DFT results

crystal  symmetry  method  remark  result
CoPt2Cu  P4/mmm  LDA  -  conventional cell volume 51.12 Å³; number of formula units Z 1
LuPrO$_3$  Pnma  r2SCANh  -  unit-cell volume (Z = 4) 287.8 Å³
Rh$_2$CrSe$_4$  C2/m  r²SCAN  -  volume of the conventional unit cell (14 atoms) 269.9 Å³
ordered Cs$_{0.5}$Rb$_{0.5}$F  P4/mmm  SevenNet-l3i5+D3(BJ) (machine-learned potential)  -  unit-cell volume (4 atoms) 88.68 Å³
Al$_5$FeTi$_4$  P4/mmm  MACE-MPA-0 (machine-learned potential)  -  conventional cell volume (10 atoms) 152.8 Å³
Al$_3$NiCoRu  P4mm  PET-OMAD-S (machine-learned potential)  -  unit-cell volume (6 atoms) 72.63 Å³; volume per atom 12.11 Å³
GaAl$_2$P$_2$As  I$\bar{4}$m2  GFN1-xTB (tight binding)  -  cell volume V 261.6 Å³; number of atoms in the cell 12; volume per atom 21.80 Å³
InNi$_6$Te$_2$  I$\bar{4}$m2  r2SCAN+rVV10  -  cell volume V (18 atoms) 282.4 Å³
Ga$_3$Al$_5$P$_4$As$_4$  P1  PET-OMat-S (machine-learned potential)  -  unit cell volume 285.4 Å³; number of formula units Z 1
NbWZrC$_3$  P3m1  PET-OMAD-S (machine-learned potential)  -  volume of the unit cell (6 atoms) 67.32 Å³
TiHfPb$_2$O$_6$  Pmm2  PBEsol  -  unit cell volume 133.8 Å³; number of formula units Z 1
Ni$_2$TiSc  P4/mmm  PBEsol  -  cell volume 57.11 Å³; number of formula units Z 1
Al$_9$Mn$_2$Sr  P6/mmm  r²SCAN  -  unit cell volume 219.2 Å³; number of formula units Z 1
epsilon-HFeO2  Pmn21  PBEsol  doubtful  volume of the unit cell 54.58 Å³; number of atoms in the cell 8
Zr$_4$Sc$_4$C$_7$  I4/mmm  r²SCAN  -  unit cell volume (Z = 2) 414.9 Å³
InCo$_4$O$_8$  F$\bar{4}$3m  r²SCAN  -  conventional cell volume (Z = 4) 540.3 Å³
Cd$_3$SeTe$_2$  P$\bar{4}$m2  r²SCAN  -  volume of the conventional unit cell (Z = 2) 396.2 Å³; volume per atom 33.02 Å³
VInF$_3$  P6$_3$mc  r2SCAN+U  -  unit cell volume 182.2 Å³; number of atoms in the cell 10
InTa$_3$C$_2$S$_2$  P6$_3$/mmc  r²SCAN  -  unit-cell volume 249.8 Å³; number of atoms in the cell 16; volume per atom 15.61 Å³
Na3PaPu2Se6  C2/m  r2SCAN+rVV10  -  volume of the conventional unit cell (Z = 2) 634.6 Å³
1T'-tantalum ditelluride  C2/m  r²SCAN  -  cell volume V (Z = 6) 500.6 Å³
In$_2$Ag$_2$SeTe$_3$  C2  PET-MAD-S 1.6+D3(BJ) (machine-learned potential)  -  cell volume 508.9 Å³; number of formula units Z 2; volume per atom 31.81 Å³
Ta3V8Mo  P3m1  r²SCAN  -  volume of the conventional unit cell (Z = 1) 176.6 Å³
niobium phosphide (NbP)  I4$_1$md  PBE  -  volume of the unit cell 129.1 Å³; number of formula units Z 4